Compound  Symmetry  System  Theory  Remark  Result
ScGe2TaO6  Amm2  -  DFT-PBEsol  -  lowest q = 0 optical phonon frequency ν_opt (minus sign if imaginary) 80.95 cm-1; average high-frequency dielectric constant 5.400; mean linear expansion coefficient α at room temperature 2.933 ×10⁻⁶ K⁻¹; overall Grueneisen parameter (T = 300 K) 0.373; Cp at room temperature 198.9 J/(mol K); S_298.15 227.1 J/(mol K)
Si36.1O47.3N16.6 glass  -  -  r²SCAN+rVV10  a learned potential made the glass; the cells have voids  S_vib(300 K) 1.49 k_B per atom; zero-point vibrational energy 107 meV atom⁻¹
Co7Al  Fm-3m  +1.6% biaxial strain in the (001) plane  PBEsol+DMFT  -  Sommerfeld constant 85.68 mJ/(mol K²)
Ti2N  Pnnm  on the lattice of Hf2N  PBEsol+DMFT  -  Sommerfeld constant 5.967 mJ/(mol K²)
Sc2MgTiO  P4/mmm  -  DFT (r2SCAN)  -  convex hull distance ΔE_hull 88 meV atom⁻¹; cohesive energy 4.68 eV atom⁻¹; DOS at the Fermi level 0.37 per eV per atom; γ_band 4.40 mJ/(mol K²); mass per unit volume 3.50 g cm⁻³
TaMo2C  P63/mmc  -  PBEsol+DMFT  -  Sommerfeld constant 7.404 mJ/(mol K²)
YFeB  P4/nmm  (100) slab, 12.3 Å film  PBEsol+DMFT  -  Sommerfeld constant 11.676 mJ/(mol K²)
Sc2TiMnSi2  P-4m2  -  DFT (r2SCAN)  -  convex hull distance ΔE_hull 1 meV atom⁻¹; cohesive energy 4.93 eV atom⁻¹; DOS at the Fermi level 0.53 per eV per atom; γ_band 7.56 mJ/(mol K²); mass per unit volume 3.97 g cm⁻³
FeAl6 in which Co and Ga respectively replace 2 of 4 Fe and 10 of 24 Al atoms  -  -  DFT (r2SCAN)  it fails the test of stability  volumetric change from elements to compound -8.99 %; energy of formation ΔEf -0.0812 eV/atom; energy above competing phases 0.0869 eV/atom
ordered MgSe0.2S0.8  I4/mmm  -  DFT (r2SCAN)  -  S_vib(50 K) 2.4 J/(mol K); S_vib(100 K) 13.2 J/(mol K); S_vib(200 K) 36.6 J/(mol K); S_vib(298 K) 53.8 J/(mol K); S_vib(600 K) 87.0 J/(mol K); S_vib(1000 K) 112.0 J/(mol K)
Mg2ZrZn9  R-3m  -  DFT (r2SCAN)  -  convex hull distance ΔE_hull 47 meV atom⁻¹; cohesive energy 2.03 eV atom⁻¹; DOS at the Fermi level 0.40 per eV per atom; γ_band 11.3 mJ/(mol K²); mass per unit volume 6.43 g cm⁻³
PtNi2  C2/m  -  PBEsol+DMFT  -  Sommerfeld constant 31.47 mJ/(mol K²)